Simulation summary

SbTe (space group Fm-3m), gap: HSE06, wavelength: 193, period: 100, width: 30, height: 225
functional: r2SCAN+rVV10, with independent particles
film n at 193 nm: 2.10
film k at 193 nm: 1.25

orthorhombic AuGa3V12 (space group Pmmm), gap: HSE06, wavelength: 193, period: 100, width: 30, height: 150
functional: PBEsol, with independent particles
film n at 193 nm: 1.39
film k at 193 nm: 2.33